DFT results

| formula | symmetry | method | theoretical Eg [eV] |
|---|---|---|---|
| LiLa₄AuO₈ | Cmmm | HSE06 hybrid DFT | 3.37 |